## MgHf2In5 in Pbam, #55
r²SCAN results
lightness (L*): 81
a* coordinate in CIELAB color space: -3
b* coordinate in CIELAB colour space: 1
CIELAB chroma C*: 3

## Sr2PtScO6 in Fm-3m, #225
r²SCAN results
magnon energy bandwidth: 115 meV

## Be2Si2As3P in C2, P on As's site, site 4c at 0.25 0.26 0.77, in the growth that favours it most
r²SCAN with HSE06 band edges results
ΔHf (EF = E_VBM + Eg/2): 0.03 eV

## CsCl-type YIr
r²SCAN results
remark: may be too low, without LO-TO splitting
ω_max: 236 cm⁻¹